First-principles data

Co₂B₆O₉F₃(NO₃) (R3, rhombohedral); r²SCAN+U+rVV10; calculated derivative of the energy gap with respect to ln V 0.51 eV; band gap pressure coefficient -12.9 meV per GPa; calculated hydrostatic deformation potential of the lowest direct gap (dE_g^dir/dlnV) -0.92 eV; relative change in magnetic moments Δm/m at ΔV/V = +1% 0.00 %